DFT results

Task: estimate the r²SCAN result for DyAg2In (Fm-3m).
Answer: resistivity at 300 K 20 μΩ cm

Q: What does GGA-PBEsol give for WCu4 (I4/m)?
A: The resistivity at 300 K is 36 μΩ cm.

Q: What does GGA-PBEsol give for Hf2Au3Cu (P4mm, No. 99)?
A: The resistivity at 300 K is 65 μΩ cm.

Q: What does r²SCAN give for AcIr2Ge2 (P4/nmm, No. 129)?
A: The resistivity at 300 K is 51 μΩ cm.